First-principles data

crystal & space group & theory & volume of the unit cell [Å³] & number of atoms in the cell \\
\hline
Cu2HfO5 & No. 44 & r2SCAN & 205.8 & 16 \\